Simulation summary

At the r²SCAN level, gamma-Bi2MoO6 shows a Raman shift of the strongest line of 810 cm-1, a percent area of the most intense Raman band of 14, a Raman scattering efficiency of the most intense mode of 620 ×10⁻⁹ per cm per sr, a Raman efficiency (total) of 4500 ×10⁻⁹ per cm per sr and an average electronic dielectric constant of 5.82.
According to r²SCAN+rVV10 and r²SCAN, SrGa2Se2S2 (Cccm) has a Raman shift of the strongest line of 259 cm-1, a percent area of the most intense Raman band of 36, a Raman scattering efficiency of the most intense mode of 1500 ×10⁻⁹ per cm per sr, a Raman efficiency (total) of 4300 ×10⁻⁹ per cm per sr and an average electronic dielectric constant of 5.32.
At the r²SCAN level, Ag2MgSnS4 (I-4) shows a Raman shift of the strongest line of 333 cm-1, a percent area of the most intense Raman band of 42, a Raman scattering efficiency of the most intense mode of 5300 ×10⁻⁹ per cm per sr, a Raman efficiency (total) of 13000 ×10⁻⁹ per cm per sr and an average electronic dielectric constant of 5.87.
According to r²SCAN, La3BiO3 (C2/m) has a Raman shift of the strongest line of 258 cm-1, a percent area of the most intense Raman band of 32, a Raman scattering efficiency of the most intense mode of 10000 ×10⁻⁹ per cm per sr, a Raman efficiency (total) of 32000 ×10⁻⁹ per cm per sr and an average electronic dielectric constant of 8.93.
According to r²SCAN+rVV10 and r²SCAN, BaBi2O4 (C2/m) has a Raman shift of the strongest line of 141 cm-1, a percent area of the most intense Raman band of 27, a Raman scattering efficiency of the most intense mode of 610 ×10⁻⁹ per cm per sr, a Raman efficiency (total) of 2300 ×10⁻⁹ per cm per sr and an average electronic dielectric constant of 4.69.
At the r²SCAN level, Ca3GeN3 (R-3) shows a Raman shift of the strongest line of 652 cm-1, a percent area of the most intense Raman band of 34, a Raman scattering efficiency of the most intense mode of 6600 ×10⁻⁹ per cm per sr, a Raman efficiency (total) of 19000 ×10⁻⁹ per cm per sr and an average electronic dielectric constant of 5.89.
According to r²SCAN, MgGaAlO4 (P4122) has a Raman shift of the strongest line of 440 cm-1, a percent area of the most intense Raman band of 27, a Raman scattering efficiency of the most intense mode of 10 ×10⁻⁹ per cm per sr, a Raman efficiency (total) of 37 ×10⁻⁹ per cm per sr and an average electronic dielectric constant of 3.24.
At the r²SCAN+rVV10 and r²SCAN level, Bi2Te2S (R3m) shows a Raman shift of the strongest line of 68 cm-1, a percent area of the most intense Raman band of 23, a Raman scattering efficiency of the most intense mode of 76000 ×10⁻⁹ per cm per sr, a Raman efficiency (total) of 330000 ×10⁻⁹ per cm per sr and an average electronic dielectric constant of 19.67.
According to r²SCAN, LaBiO3 (R3c) has a Raman shift of the strongest line of 85 cm-1, a percent area of the most intense Raman band of 18, a Raman scattering efficiency of the most intense mode of 780 ×10⁻⁹ per cm per sr, a Raman efficiency (total) of 4300 ×10⁻⁹ per cm per sr and an average electronic dielectric constant of 5.09.
According to r²SCAN, ullmannite-type BiIrTe has a Raman shift of the strongest line of 158 cm-1, a percent area of the most intense Raman band of 77, a Raman scattering efficiency of the most intense mode of 54000 ×10⁻⁹ per cm per sr, a Raman efficiency (total) of 70000 ×10⁻⁹ per cm per sr and an average electronic dielectric constant of 23.36.
According to r²SCAN, yttrium cyanamide (C2/m) has a Raman shift of the strongest line of 242 cm-1, a percent area of the most intense Raman band of 18, a Raman scattering efficiency of the most intense mode of 300 ×10⁻⁹ per cm per sr, a Raman efficiency (total) of 1600 ×10⁻⁹ per cm per sr and an average electronic dielectric constant of 4.21.
At the r²SCAN level, BaZrGe2O7 (C2) shows a Raman shift of the strongest line of 717 cm-1, a percent area of the most intense Raman band of 14, a Raman scattering efficiency of the most intense mode of 54 ×10⁻⁹ per cm per sr, a Raman efficiency (total) of 390 ×10⁻⁹ per cm per sr and an average electronic dielectric constant of 3.54.
At the r²SCAN level, Ba4Nb2WO12 (R3m) shows a Raman shift of the strongest line of 766 cm-1, a percent area of the most intense Raman band of 24, a Raman scattering efficiency of the most intense mode of 320 ×10⁻⁹ per cm per sr, a Raman efficiency (total) of 1300 ×10⁻⁹ per cm per sr and an average electronic dielectric constant of 4.60.
According to r²SCAN, Lu2(CN2)3 (R-3c) has a Raman shift of the strongest line of 362 cm-1, a percent area of the most intense Raman band of 23, a Raman scattering efficiency of the most intense mode of 240 ×10⁻⁹ per cm per sr, a Raman efficiency (total) of 1000 ×10⁻⁹ per cm per sr and an average electronic dielectric constant of 3.63.
At the r²SCAN level, ilmenite-type zinc metasilicate shows a Raman shift of the strongest line of 348 cm-1, a percent area of the most intense Raman band of 20, a Raman scattering efficiency of the most intense mode of 9.0 ×10⁻⁹ per cm per sr, a Raman efficiency (total) of 46 ×10⁻⁹ per cm per sr and an average electronic dielectric constant of 3.54.
According to r²SCAN+rVV10 and r²SCAN, vacancy-ordered double perovskite cesium hexaiodohafnate has a Raman shift of the strongest line of 82 cm-1, a percent area of the most intense Raman band of 64, a Raman scattering efficiency of the most intense mode of 1100 ×10⁻⁹ per cm per sr, a Raman efficiency (total) of 1800 ×10⁻⁹ per cm per sr and an average electronic dielectric constant of 4.04.
At the r²SCAN+rVV10 and r²SCAN level, SrBi2O4 (C2/m) shows a Raman shift of the strongest line of 149 cm-1, a percent area of the most intense Raman band of 34, a Raman scattering efficiency of the most intense mode of 750 ×10⁻⁹ per cm per sr, a Raman efficiency (total) of 2200 ×10⁻⁹ per cm per sr and an average electronic dielectric constant of 4.65.
At the r²SCAN level, Li4Ga3Si3O12Cl sodalite shows a Raman shift of the strongest line of 552 cm-1, a percent area of the most intense Raman band of 67, a Raman scattering efficiency of the most intense mode of 66 ×10⁻⁹ per cm per sr, a Raman efficiency (total) of 98 ×10⁻⁹ per cm per sr and an average electronic dielectric constant of 2.52.
At the r²SCAN level, Ba3Ho4O9 (R32) shows a Raman shift of the strongest line of 323 cm-1 and an average electronic dielectric constant of 3.93.
According to r²SCAN+rVV10 and r²SCAN, Ag2Ga2Te3Se (C2) has a Raman shift of the strongest line of 146 cm-1, a percent area of the most intense Raman band of 46, a Raman scattering efficiency of the most intense mode of 9300 ×10⁻⁹ per cm per sr, a Raman efficiency (total) of 20000 ×10⁻⁹ per cm per sr and an average electronic dielectric constant of 9.43.
At the r²SCAN level, sodium orthothiostannate (P-421c) shows a Raman shift of the strongest line of 333 cm-1, a percent area of the most intense Raman band of 52, a Raman scattering efficiency of the most intense mode of 710 ×10⁻⁹ per cm per sr, a Raman efficiency (total) of 1400 ×10⁻⁹ per cm per sr and an average electronic dielectric constant of 3.81.
According to r²SCAN, CaAlO(BO3) (Ccc2) has a Raman shift of the strongest line of 503 cm-1, a percent area of the most intense Raman band of 18, a Raman scattering efficiency of the most intense mode of 10 ×10⁻⁹ per cm per sr, a Raman efficiency (total) of 56 ×10⁻⁹ per cm per sr and an average electronic dielectric constant of 2.55.
According to r²SCAN, β-silver gallate has a Raman shift of the strongest line of 450 cm-1, a percent area of the most intense Raman band of 29, a Raman scattering efficiency of the most intense mode of 600 ×10⁻⁹ per cm per sr, a Raman efficiency (total) of 2100 ×10⁻⁹ per cm per sr and an average electronic dielectric constant of 4.77.
According to r²SCAN, La2MgO2Se2 (P-4m2) has a Raman shift of the strongest line of 440 cm-1, a percent area of the most intense Raman band of 30, a Raman scattering efficiency of the most intense mode of 170 ×10⁻⁹ per cm per sr, a Raman efficiency (total) of 560 ×10⁻⁹ per cm per sr and an average electronic dielectric constant of 5.19.